Simulation summary

Formula	Symmetry	Theory	Result
Mg2C3	C2/m	hybrid DFT (HSE06)	volume of the conventional unit cell 108.2 Å³; number of atoms in the cell 10
ScTiCo4	F-43m	PET-OMat-S (machine-learned potential)	volume of the conventional unit cell (24 atoms) 309.1 Å³; volume per atom 12.88 Å³
SnGeGaSb3Se8	Pm	PBE+D3(BJ)	volume of the conventional unit cell 337.8 Å³; number of atoms in the cell 14
K2Te3	Pnma	DFT (LDA)	volume of the conventional unit cell 701.5 Å³; number of atoms in the cell 20
LiV2Cl6	Pnn2	DFT (r2SCAN)	volume of the conventional unit cell 375.1 Å³; number of atoms in the cell 18; volume per atom 20.84 Å³
carbon ditelluride	No. 136	PBEsol+D3	volume of the conventional unit cell (Z = 2) 193.6 Å³
zinc monosulfide	No. 194	DFT (PBE)	volume of the conventional unit cell (4 atoms) 67.30 Å³
Sc₃Te₂S₂	No. 12	DFT (PBEsol)	volume of the conventional unit cell 317.5 Å³; number of atoms in the cell 14; volume per atom 22.68 Å³